{"formula": "RbKVO3", "sg": "No. 63", "xc": "DFT (r2SCAN)", "unit cell volume [Å³]": 411.4, "number of atoms in the cell": 24}
{"formula": "HfAg2", "sg": "No. 129", "xc": "rev-vdW-DF2", "unit cell volume [Å³]": 112.7, "number of formula units Z": 2}